Simulation summary

At the r2SCAN+rVV10 level, monoclinic C$_{5}$H$_{4}$MgN$_{2}$O$_{5}$ (P2$_{1}$) shows an electron mass (at 6° from [10−1]) of 4.4 m_e, an electron mass (at 4° from [101]) of 12 m_e and an electron mass (along b) of 23 m_e.

At the r2SCAN+U level, tetragonal SrFeO$_{4}$ (I4$_{1}$/a) shows a largest atomic moment of 1.43 μB, a magnetisation of 0.00 T and a lead of parallel spins over the best other order of -7 meV per magnetic atom.

According to r2SCAN, monoclinic Y$_{3}$Cu$_{2}$Sn$_{4}$ (C2/m) has an interband ε2 (0.5 eV) of 40, an interband ε2 (0.75 eV) of 28, an interband ε2 (1 eV) of 27, an interband ε2 (1.25 eV) of 24, an interband ε2 (1.5 eV) of 24 and an interband ε2 (2 eV) of 18.

According to r2SCAN, orthorhombic TiNbMo$_{4}$ (Cmmm) has an electrons per atom (filled shells, Ti 3d) of 2.8, a band centre from the Fermi level (filled shells, Ti 3d) of -1.62 eV, an electrons per atom (filled shells, Nb 4d) of 4.2, a band centre from the Fermi level (filled shells, Nb 4d) of -2.21 eV, an electrons per atom (filled shells, Mo 4d) of 5.2 and a band centre from the Fermi level (filled shells, Mo 4d) of -2.24 eV.